| crystal | space group | method | maximum first-shell bond length around phosphorus [Å] |
|---|---|---|---|
| orthorhombic Ga$_{2}$BN$_{2}$P | Imm2, orthorhombic | DFT-r2SCAN | 1.988 |